Computed values

We ran N12 on Zr2VAg [P4/mmm, No. 123] and found that its conventional cell volume is 75.38 Å³ and its number of atoms in the cell is 4.
We ran HSE06 on CaLaAuCu [P3m1, No. 156] and found that its conventional cell volume is 109.5 Å³ and its number of atoms in the cell is 4.
We ran PBE on normal spinel magnesium indate and found that its conventional cell volume is 740.9 Å³, its number of atoms in the cell is 56 and its volume per atom is 13.23 Å³.
When Ba2Co2O5 [Ama2, No. 40] is calculated with r2SCAN+U, the conventional cell volume (Z = 4) is 557.6 Å³.
We ran r2SCAN+U on SnMo2O6 [P21/c, No. 14] and found that its conventional cell volume is 212.0 Å³ and its number of formula units Z is 2.
When Li2GeWO6 [C2, No. 5] is calculated with r²SCAN, the conventional cell volume is 214.8 Å³ and the number of atoms in the cell is 20.
We ran optB88-vdW on antiperovskite Ni3ZnC and found that its conventional cell volume is 53.73 Å³ and its number of atoms in the cell is 5.
We ran r²SCAN on YAu2Al [Fm-3m, No. 225] and found that its conventional cell volume is 312.9 Å³ and its number of atoms in the cell is 16.
When TlCuAsO4 [C2/c, No. 15] is calculated with r2SCAN+U, the conventional cell volume (56 atoms) is 899.9 Å³.
When SrAg6Ga2 [P4/mmm] is calculated with r2SCAN+rVV10, the conventional cell volume is 174.0 Å³ and the number of formula units Z is 1.
We ran PET-OMat-S (machine-learned potential) on Ru2RhAl4 [R-3m, No. 166] and found that its conventional cell volume (hexagonal axes) is 314.8 Å³ and its number of atoms in the cell is 21.
When AuSnSb [F-43m, No. 216] is calculated with r²SCAN, the conventional cell volume (Z = 4) is 313.1 Å³ and the volume per atom is 26.09 Å³.